Crystal, Functional, Remark, Vibrational entropy at 300 K [k_B per atom], Zero-point vibrational energy [meV atom⁻¹]
amorphous N52Si48 at 2.539 g/cm³, r2SCAN+rVV10, a learned potential made the glass, 1.37, 102
amorphous Ca19.8O56.1Al19Si2.7Mg2.4, r2SCAN+rVV10, a learned potential made the glass, 2.08, 77.6
"amorphous SiZrMgON (20.8 at.% Si, 8 at.% Zr, 7.6 at.% Mg, 60.4 at.% O and 3.2 at.% N)", r2SCAN+rVV10, a learned potential made the glass, 1.85, 91.1
amorphous Ti70B30, r2SCAN, a learned potential made the glass, 2.68, 56.6
"amorphous Te-Ge-S (40 at.% Ge and 17 at.% S, balance Te)", r2SCAN+rVV10, a learned potential made the glass, 5.06, 25.8
amorphous Zn41Sn32Ga27 oxide, r2SCAN+rVV10, a learned potential made the glass, 2.51, 65.6
amorphous tantalum scandium oxide (Ta0.56Sc0.44O2.06), r2SCAN+rVV10, a learned potential made the glass, 2.31, 71.1
"amorphous Si:H (9 at.% H, ρ = 2.272 g/cm³)", r2SCAN+rVV10, a learned potential made the glass, 2.35, 71.3
"amorphous Fe-Co-Zr (28 at.% Co and 20 at.% Zr, balance Fe)", r2SCAN, a learned potential made the glass; some cells are partly ordered, 3.81, 33.5
amorphous bismuth niobium oxide (Bi0.59Nb0.41O1.91), r2SCAN+rVV10, a learned potential made the glass, 2.99, 59.6
amorphous tantalum germanium aluminum oxide (Ta0.58Ge0.31Al0.11O2.235), r2SCAN+rVV10, a learned potential made the glass, 2.31, 76.1
"amorphous As-Te-Se (34 at.% Te and 26 at.% Se, balance As)", r2SCAN+rVV10, a learned potential made the glass, 5.40, 22.9
amorphous silicon phosphorus aluminum oxide (Si0.69P0.21Al0.1O2.055), r2SCAN+rVV10, a learned potential made the glass, 1.72, 104
amorphous silicon aluminum magnesium oxide (Si0.84Al0.1Mg0.06O1.89), r2SCAN+rVV10, a learned potential made the glass, 1.71, 102
"amorphous SiBCaON (26.8 at.% Si, 7.9 at.% B, 3 at.% Ca, 49.8 at.% O and 12.5 at.% N)", r2SCAN+rVV10, a learned potential made the glass, 1.61, 108
"amorphous Si0.177C0.823:H (21 at.% H, ρ = 1.864 g/cm³)", r2SCAN+rVV10, a learned potential made the glass, 0.959, 172
amorphous silicon phosphorus potassium oxide (Si0.68P0.2K0.12O1.92), r2SCAN+rVV10, a learned potential made the glass, 1.92, 101
amorphous IGZO (In:Ga:Zn = 48:28:24), r2SCAN+rVV10, a learned potential made the glass, 2.65, 62.4
"amorphous Zr-Nb (22 at.% Nb, balance Zr)", r2SCAN, a learned potential made the glass, 4.82, 23.9
"amorphous Fe-B-Hf (20 at.% B and 19 at.% Hf, balance Fe)", r2SCAN, a learned potential made the glass, 3.33, 45.2
"amorphous SiZrAlON (30.3 at.% Si, 6.1 at.% Zr, 1.9 at.% Al, 33.3 at.% O and 28.3 at.% N)", r2SCAN+rVV10, a learned potential made the glass, 1.54, 101
amorphous tantalum magnesium hafnium oxide (Ta0.54Mg0.37Hf0.09O1.9), r2SCAN+rVV10, a learned potential made the glass, 2.32, 71.5
amorphous Si74C20N6 at 2.515 g/cm³, r2SCAN+rVV10, a learned potential made the glass, 1.89, 78.6
"amorphous W-Si-Zr-Ti (17 at.% Si, 13 at.% Zr and 9 at.% Ti, balance W)", r2SCAN, a learned potential made the glass, 4.07, 33.1
amorphous hafnium scandium magnesium oxide (Hf0.82Sc0.13Mg0.05O1.885), r2SCAN+rVV10, a learned potential made the glass, 2.39, 67.8
amorphous silicon sodium zinc oxide (Si0.8Na0.15Zn0.05O1.725), r2SCAN+rVV10, a learned potential made the glass, 1.90, 97.9
amorphous La53Hf23Zr17Si7 oxide, r2SCAN+rVV10, a learned potential made the glass, 2.74, 60.8
amorphous Ti-Si-O (cation ratio Ti:Si = 64:36), r2SCAN+rVV10, a learned potential made the glass, 1.92, 85.8
"amorphous Ni-Mo-N (14 at.% Mo and 10 at.% N, balance Ni)", r2SCAN, a learned potential made the glass; some cells are partly ordered, 3.52, 40.3
amorphous zirconium hafnium tantalum oxide (Zr0.49Hf0.28Ta0.23O2.115), r2SCAN+rVV10, a learned potential made the glass, 2.31, 69.6
amorphous Ni63Si28Cu9, r2SCAN, a learned potential made the glass; some cells are partly ordered, 3.34, 41.8
"amorphous SiAlCaON (23.4 at.% Si, 9.2 at.% Al, 5.8 at.% Ca, 51.7 at.% O and 9.9 at.% N)", r2SCAN+rVV10, a learned potential made the glass, 1.71, 97.3